At the DFT-HSE06 level, Sc2CO (space group C2/c) shows a calculated min. direct gap of 0.23 eV, a calculated fundamental gap including spin–orbit effects of 0.23 eV and a calculated minimum vertical band gap in the presence of SOC of 0.23 eV.

At the r2SCAN0 level, 2D layered perovskite Cs3Sb2I9 (based on the r²SCAN-rVV10 crystal structure) shows a calculated min. direct gap of 2.56 eV.

According to DFT-HSE06, AmFrCl6 (space group R-3m, rhombohedral) has a calculated min. direct gap of 1.53 eV.

At the DFT-HSE06 level, VTl2Se2F (space group P21/m, monoclinic) shows a calculated min. direct gap of 1.35 eV and a calculated fundamental gap including spin–orbit effects of 1.21 eV.

At the DFT-HSE06 level, HgCuAg2Cl6 (space group P1, triclinic) shows a calculated min. direct gap of 2.16 eV and a calculated fundamental gap including spin–orbit effects of 2.02 eV.

According to DFT-HSE06, CrRbO3Cl (space group P21/c, monoclinic) has a calculated min. direct gap of 4.40 eV and a calculated fundamental gap including spin–orbit effects of 4.39 eV.

At the DFT-HSE06 level, SnTaNbO6 (space group P-31c) shows a calculated min. direct gap of 2.80 eV, a calculated fundamental gap including spin–orbit effects of 2.38 eV and a calculated minimum vertical band gap in the presence of SOC of 2.77 eV.

According to DFT-HSE06, Cd2PbCs2Se4 (space group C2/m, monoclinic) has a calculated min. direct gap of 2.71 eV, a calculated fundamental gap including spin–orbit effects of 2.09 eV and a calculated minimum vertical band gap in the presence of SOC of 2.47 eV.

According to DFT-HSE06, ZrOF2 (space group Pca21) has a calculated min. direct gap of 6.05 eV and a calculated fundamental gap including spin–orbit effects of 5.94 eV.

At the DFT-HSE06 level, Li2OHAt (space group Pnma, orthorhombic) shows a calculated min. direct gap of 4.33 eV, a calculated fundamental gap including spin–orbit effects of 3.49 eV and a calculated minimum vertical band gap in the presence of SOC of 3.49 eV.

According to DFT-HSE06, CrGaSe3 (space group Pnma, orthorhombic) has a calculated min. direct gap of 1.97 eV.

At the DFT-HSE06 level, SnBeAg2S4 (space group I-4, tetragonal) shows a calculated min. direct gap of 2.08 eV, a calculated fundamental gap including spin–orbit effects of 2.07 eV and a calculated minimum vertical band gap in the presence of SOC of 2.07 eV.

According to r2SCAN+rVV10, Hf3MnK2S8 (space group R3m, rhombohedral) has a calculated min. direct gap of 1.00 eV and a calculated fundamental gap including spin–orbit effects of 0.95 eV.

According to DFT-HSE06, C14H16N14Zn (space group C2/m) has a calculated min. direct gap of 4.79 eV and a calculated fundamental gap including spin–orbit effects of 4.77 eV.

At the DFT-HSE06 level, Co2CdTlBr8 (space group P-1, triclinic) shows a calculated min. direct gap of 0.47 eV.

According to DFT-HSE06, WCs2I2Cl4 (space group I4/mmm, tetragonal) has a calculated min. direct gap of 1.39 eV.